Within HSE06+D3(BJ), BiIn2Te6Y (Cm) is found to have a calculated band gap of 0.74 eV. Hf5MnRh4 (P4/mmm) was studied in DFT-PBEsol, where its calculated band gap equals 0.00 eV. Within HISS, InPbPt10 (Pmmm) is found to have a calculated band gap of 0.00 eV. In experiments on In0.8Ga0.2As (alloy, F-43m), the band gap is 0.51 eV (film, 300 K, direct, epitaxial single crystal on (100) GaAs, n = 1e17 to 1e18 cm-3, electroreflectance). ordered In0.8Ga0.2As (100) (I-4m2) (6.4 Å thick film) was studied in DFT-PBEsol, where its calculated band gap equals 0.24 eV. Ca2GaAl3 (R-3m) was studied in DFT (r2SCAN), where its calculated band gap equals 0.00 eV. ClO3SrV (Pnma) was studied in hybrid DFT (HSE06), where its calculated band gap equals 3.43 eV. Ge2In3IrMg3 (P-62m) was studied in hybrid DFT (HSE06), where its calculated band gap equals 0.00 eV. Within hybrid DFT (HSE06), Au8Sc2Zn (Immm) is found to have a calculated band gap of 0.00 eV.